DFT results

| compound | symmetry | system | functional | result |
|---|---|---|---|---|
| SrAl2Si2 (0001) surface | P-3m1, No. 164 | top layer half a plane of Sr, then Si | DFT (r2SCAN) | work function Φ 1.8 eV |
| P4/nmm SrHBr(001) on Cmcm InI(010) | - | - | r2SCAN+rVV10 with HSE06 band edges | band offset VBM(film) − VBM(substrate) -2.21 eV; band offset CBM(film) − CBM(substrate) 1.15 eV |